Calculated properties

Cd2Be4S3Se3 (P3m1); PBEsol; elastic Debye temperature θ_D 351.9 K
Pd3 Pt3 Rh2 (C222); PBEsol; elastic Debye temperature θ_D 317.3 K
Sc5 Ti1 W2 Zn4 (I4mm); PET-OMat-S (machine-learned potential); elastic Debye temperature θ_D 280.6 K
As1 Ca2 Cd1 P1 (Cmc2₁); PET-MAD-S 1.6 (machine-learned potential); elastic Debye temperature θ_D 321.6 K